## stannite Cu2ZnSnS4
PET-OMat-S (machine-learned potential) results
lowest optical phonon at the zone centre (negative if imaginary): 73.21 cm⁻¹

## Fm-3m niobium nitride (100) on a Fm-3m lithium iodide (100) substrate
r2SCAN+rVV10 results
shortest distance across: 2.00 Å
interface dipole: -0.131 eV

## Y4AsSe3 [I4/mmm]
r2SCAN+rVV10, for its lowest face results
surface energy: 0.77 J/m²
work function: 2.75 eV

## NiGe on ZnS(110)
r2SCAN with HSE06 band edges results
remark: this method failed a lab check: a barrier's change between two contacts on one III–V crystal; this method failed a lab check: a barrier's change between two nitrides or other such compounds on Si or Ge
electron barrier: 1.66 eV
hole barrier: 1.70 eV